| compound | space group | method | magnetocrystalline anisotropy (MCA) [meV per magnetic atom] | anisotropy field [T] | magnetic hardness parameter κ | upper bound on (BH)_max [kJ/m³] | magnetization due to electron spin [T] |
|---|---|---|---|---|---|---|---|
| orthorhombic Fe₂MnV₃ | Cmmm, #65 | r²SCAN + spin-orbit coupling | 0.0036 | 0.40 | 0.86 | 15 | 0.27 |